First-principles data

3R-CaGe2; r2SCAN, with independent particles; film extinction coefficient at 193 nm: 2.06; 193 nm refractive index (RI) of the film: 0.98
KTaSb2O6 (P-3m1); r2SCAN with the gap of HSE06, with independent particles; film extinction coefficient at 193 nm: 1.22; 193 nm refractive index (RI) of the film: 1.99